formula, space group, case, functional, result
BN, "F-43m, cubic", +2% biaxial strain in the (001) plane, SevenNet-l3i5 (machine-learned potential), strain energy 10.23 meV atom⁻¹; mean in-plane normal stress in the tension-positive convention 13.57 GPa
intermetallic Y3NiPd2Tl3, "P-62m, hexagonal", -, DFT (r2SCAN), total magnetic moment per atom 0.0 μB per atom
NbSn2, P6222, -, DFT (r2SCAN), G-modulus 78 GPa; Young's modulus of elasticity 192 GPa
AgAlSeS, I212121, 1 + 1 superlattice, PET-OMAD-S (machine-learned potential), maximum zone-centre vibrational frequency of the computational cell 417.3 cm⁻¹